Calculated properties

* V7Si (I4/mmm): r²SCAN CIELAB lightness L* 75, a* (CIELAB colour) 0.00, color parameter b* -3, CIELAB chroma C* 3
* BaAg6Au6 (Immm): r²SCAN CIELAB lightness L* 88, a* (CIELAB colour) -2, color parameter b* 16, CIELAB chroma C* 16
* CrMnNiGa (F-43m): r²SCAN CIELAB lightness L* 73, a* (CIELAB colour) 0.00, color parameter b* 5, CIELAB chroma C* 5
* HgH2F3 (P21/m): r²SCAN+rVV10 CIELAB lightness L* 66, a* (CIELAB colour) -5, color parameter b* 14, CIELAB chroma C* 15
* Ca3Mg4Cu2 (C2/m): r²SCAN CIELAB lightness L* 91, a* (CIELAB colour) -1, color parameter b* 5, CIELAB chroma C* 5
* GdCd2 (P6/mmm): r²SCAN CIELAB lightness L* 78, a* (CIELAB colour) 2, color parameter b* 11, CIELAB chroma C* 11
* Y5HfIr6 (Cmmm): r²SCAN CIELAB lightness L* 75, a* (CIELAB colour) 8, color parameter b* 18, CIELAB chroma C* 20
* BaPd6Si4 (P-6m2): r²SCAN CIELAB lightness L* 72, a* (CIELAB colour) 3, color parameter b* 0.00, CIELAB chroma C* 3
* Ca3AuIn3Si2 (P-62m): r²SCAN CIELAB lightness L* 82, a* (CIELAB colour) -4, color parameter b* 2, CIELAB chroma C* 4
* ordered Sr0.5Ca0.5Au2 (Immm): r²SCAN CIELAB lightness L* 76, a* (CIELAB colour) -7, color parameter b* 4, CIELAB chroma C* 8
* Ti4Rh5Al (P4/mmm): r²SCAN CIELAB lightness L* 75, a* (CIELAB colour) 3, color parameter b* 0.00, CIELAB chroma C* 3
* LaAu2Ge3 (I4/mmm): r²SCAN CIELAB lightness L* 80, a* (CIELAB colour) -3, color parameter b* -1, CIELAB chroma C* 4
* Zr2Ti3Ni2 (C2/m): r²SCAN CIELAB lightness L* 77, a* (CIELAB colour) 3, color parameter b* -1, CIELAB chroma C* 3
* Pd3Au3Te8 (R-3m): r²SCAN+rVV10 CIELAB lightness L* 78, a* (CIELAB colour) -3, color parameter b* -3, CIELAB chroma C* 5
* Y2RuB6 (Pbam): r²SCAN CIELAB lightness L* 75, a* (CIELAB colour) -1, color parameter b* 2, CIELAB chroma C* 2
* LaMgRhGe2 (I-4m2): r²SCAN CIELAB lightness L* 75, a* (CIELAB colour) -2, color parameter b* 3, CIELAB chroma C* 3